{"compound": "K2Ac2Zr3O10", "space_group": "No. 139", "method": "DFT (r2SCAN)", "electron mass (in the ab plane) [m_e]": 0.39}
{"compound": "ordered W0.25Mo0.75Te0.5Se1.5", "space_group": "No. 187", "method": "r²SCAN+rVV10", "electron mass (in the ab plane) [m_e]": 0.52}
{"compound": "clinohedrite (CaZnSiO4·H2O)", "method": "DFT (r2SCAN)", "electron mass (at 2° from the normal to the ab plane) [m_e]": 0.46, "electron mass (at 2° from a) [m_e]": 0.49, "electron mass (along b) [m_e]": 0.57}
{"compound": "C15H14O3", "space_group": "No. 7", "method": "r²SCAN+rVV10", "electron mass (along b) [m_e]": 11, "electron mass (along c) [m_e]": 24}
{"compound": "Cd3BeS4", "space_group": "No. 121", "method": "DFT (r2SCAN)", "electron mass (in the ab plane) [m_e]": 0.21, "electron mass (along c) [m_e]": 0.23}
{"compound": "Mg2MnAsO6", "space_group": "No. 1", "method": "r²SCAN+U", "electron mass (at 2° from c) [m_e]": 2.4, "electron mass (at 3° from a) [m_e]": 7.7, "electron mass (at 3° from the normal to the ac plane) [m_e]": 26}
{"compound": "Tl3NpCl6", "space_group": "No. 14", "method": "r²SCAN+rVV10", "electron mass (along b) [m_e]": 19, "electron mass (at 13° from the normal to the ab plane) [m_e]": 20, "electron mass (at 13° from a) [m_e]": 25}
{"compound": "VS2Br2", "space_group": "P-1", "method": "r²SCAN+rVV10", "electron mass (at 20° from [110]) [m_e]": 4.8, "electron mass (along [1−11]) [m_e]": 9.0, "electron mass (at 19° from [10−1]) [m_e]": 22}